Computed values

We ran r²SCAN on In5 La1 Pd1 (P4/mmm, #123) and found that its 300 K resistivity of 8-nm-wide square nanowires from r2SCAN, corrected for spin-orbit interaction where applicable is 29.9 μΩ cm, its electron Drude lifetime τD at T = 300 K from r2SCAN, with spin–orbit correction if any is 9.4 fs, its phonon-limited resistivity at 77 K from the Ziman formula (r2SCAN, including any spin-orbit correction) is 3.77 μΩ cm, its r2SCAN plasma frequency is 5.37 eV, its temperature coefficient of the phonon-limited resistivity at 300 K (r2SCAN, with any spin-orbit correction) is 0.344 % per K and its maximum-to-minimum directional resistivity ratio from r2SCAN with any spin-orbit coupling correction is 1.67.
We ran r²SCAN on In3 Rh2 Ti3 (P-62m, #189) (spin-orbit: if heavy) and found that its 300 K resistivity of 8-nm-wide square nanowires from r2SCAN, corrected for spin-orbit interaction where applicable is 38.9 μΩ cm.